| crystal | space group | case | theory | remark | result |
|---|---|---|---|---|---|
| Dy2Mn3Cu9P7 | P-6 | - | DFT (r2SCAN) | - | B_0 120 GPa |
| Rb4YPu3O12 | I4/mmm | - | DFT (r2SCAN) | - | effective mass of electrons in the (001) plane 13 mₑ; m_e* along c 15 mₑ |
| CeVO4 | I4_1/amd | - | vdW-DF3-opt2 | - | ΔH_f -3.14 eV atom⁻¹ |
| Pd(SeO3)2 | P21/c | (010) surface, ending in O over O, Se, O and Pd | DFT (r2SCAN) | - | surface formation energy 0.97 J/m^2 |
| Mg2HgZnSe3S | Cm | pressurized to 1.5 GPa | DFT-PBEsol | - | hole effective mass (harmonic mean over directions) 0.315 mₑ |
| Ir2TaGa | P4/mmm | - | DFT (r2SCAN) | - | elastic shear modulus 82 GPa; elastic modulus 224 GPa |
| Ti4PSe5 | C2/m | - | DFT (r2SCAN) | - | elastic stiffness C11 148 GPa; elastic stiffness C12 30.8 GPa; elastic stiffness C13 21.5 GPa; elastic stiffness C22 159 GPa; elastic stiffness C23 46.0 GPa; elastic stiffness C33 124 GPa |
| Cs2AgBiBr6 | Fm-3m | +2.4% biaxial strain in the (001) plane, other dimensions held | DFT (LDA) | - | hole effective mass (harmonic mean over directions) 0.322 mₑ; strain energy per atom 9.152 meV per atom; average in-plane stress (σ_xx + σ_yy)/2 (tensile > 0) 1.671 GPa |
| La12MgIn3 | P4/mmm | - | DFT (r2SCAN) | - | magnetization 0.010 T; spin polarisation at the Fermi level 6 % |
| Sc2Pt5Al | Pbam | - | DFT (r2SCAN) | - | Im ε_inter at ħω = 3 eV 16; Im ε_inter at ħω = 5 eV 10 |
| Zr4AuGaC2 | P-6m2 | - | DFT (r2SCAN) | - | mean Bader atomic volume of zirconium 13.7 Å³; mean Bader atomic volume of gold 26.4 Å³; mean Bader atomic volume of gallium 25.2 Å³; mean Bader atomic volume of carbon 14.7 Å³ |
| VRh5Zn2 | I4/mmm | - | DFT (r2SCAN) | - | B_0 229 GPa |
| PtPbBiO6 | P312 | - | hybrid DFT (HSE06) | - | atomic volume 13.7 Å³ per atom |
| CsNaZn2P2 | P4mm | - | hybrid DFT (HSE06) | - | ΔH_f -0.44 eV atom⁻¹ |
| MgTa2N4 | Fd-3m | - | DFT (r2SCAN) | - | atomic volume 12.1 Å³ per atom |
| Fr3HBr2 | P-3m1 | - | HSEsol | - | effective mass of electrons 0.41 mₑ |
| Zr8FeIr3 | C222 | - | DFT (r2SCAN) | - | electric field gradient (EFG) V_zz at iron nuclei -3.98 ×10²¹ V/m²; EFG asymmetry parameter η at the Fe site 0.05 |
| gamma-Y2Si2O7 | P21/c | Cr on Y's site | r2SCAN with HSE06 band edges | - | no-phonon line energy for hole trapping by the defect in charge state -1 4.55 eV; reorganization energy for hole capture by the q = -1 defect 1.85 eV; average phonon energy for hole capture in charge state -1 54 meV; lower bound on the Huang–Rhys factor S for hole capture in charge state -1 34.3; classical NMP hole-capture barrier (initial charge state -1) 0.99 eV; free-to-bound emission peak (radiative hole capture, initial q = -1) 2.71 eV |
| BaCr2Nb2O11 | C2 | - | r2SCAN+U | - | maximum spin moment within an atomic sphere 0.72 μ_B; energy by which the best altermagnetic configuration is favored over the best non-altermagnetic one -3.4 meV per magnetic atom |
| Ti3Co4Ag | P3m1 | - | EAM (force field) | - | elastic stiffness c44 44.21 GPa; polycrystalline Poisson's ratio ν (Hill average) 0.348; polycrystalline longitudinal sound velocity 5.355 km/s; polycrystalline transverse sound velocity 2.586 km/s; elastic-constant Debye temperature T_D 355.4 K |
| 4H-SiC | - | Li_{i}, in the growth limit that most favours this defect | r2SCAN with HSE06 band edges | - | formation energy at the VBM for charge state +1 -0.14 eV; formation energy at the VBM for charge state 0 2.96 eV |
| AgZnInTe3 | Cm | Sn_{In}, in the growth limit that most favours this defect | r2SCAN+rVV10 with HSE06 band edges | - | formation energy at the VBM for charge state +1 0.24 eV; formation energy at the VBM for charge state 0 0.89 eV; formation energy at the VBM for charge state -1 1.74 eV |
| Sc2AsTe | P6_3/mmc | - | r2SCAN+rVV10 | - | ratio of the two largest principal plasma energies (smaller/larger) 1; planar-surface α_s 59 %; luminous transmittance in daylight (10 nm film) 42 %; localised surface plasmon Q factor (−ε_1/ε_2) for 1064 nm light 0.00; optical reflectance for 1064 nm light 38 %; polarization-dependent reflectance difference (1064 nm) 14 points |
| CaB4 | P4/mbm | - | DFT (r2SCAN) | −0.85 eV and −1.05 eV on other faces | r²SCAN ΔE_ads(H) -1.81 eV |